Calculated properties

LuCuBeS3 (Cmc21) / r2SCAN / net magnetic moment 0.00 μB per formula unit
Co8Pt3 (I4/mmm) / r2SCAN / net magnetic moment 16.64 μB per formula unit
K3Ag2MnCl8 (P-3m1, #164) / r2SCAN+U+rVV10 / net magnetic moment 4.00 μB per formula unit
NaAgO2 (C2/m, #12) / r2SCAN+rVV10 / net magnetic moment 0.00 μB per formula unit